DFT results

When NaHf2N3 (P-3m1) is calculated with DFT-r2SCAN, the volume of the unit cell (Z = 1) is 75.54 Å³ and the volume per atom is 12.59 Å³.

When GeS (R3m) is calculated with DFT (LDA), the volume of the unit cell (hexagonal axes) is 112.3 Å³ and the number of atoms in the cell is 6.

We ran PET-OMat-S (machine-learned potential) on Ni2Cu2Zn (R-3m) and found that its volume of the unit cell (hexagonal axes, 15 atoms) is 176.2 Å³.

When tetragonal Y₂TiWO₈ (yttrium titanium tungsten oxide) (I4̄, tetragonal) is calculated with DFT-r2SCAN, the volume of the unit cell (Z = 2) is 291.1 Å³.

We ran DFT-PBEsol on orthorhombic SrScCuSeTe₂ (Cmcm, orthorhombic) and found that its volume of the unit cell (Z = 4) is 594.7 Å³.

We ran DFT-r2SCAN on CeHf2N4 (Cmcm) and found that its volume of the unit cell is 360.6 Å³ and its number of formula units Z is 4.

We ran DFT-r2SCAN on HgAl2S3 (P-3m1) and found that its volume of the unit cell (36 atoms) is 794.9 Å³.

We ran DFT-HSE06 on NaBeNbO4 (I-4) and found that its volume of the unit cell is 198.0 Å³, its number of formula units Z is 2 and its volume per atom is 14.14 Å³.